r²SCAN+rVV10 run on ZrSb2 in Pnnm finished: formation energy from the elements = -0.66 eV/atom
r2SCAN meta-GGA run on Hf14ZrNbO32 in No. 1 finished: formation energy from the elements = -3.73 eV/atom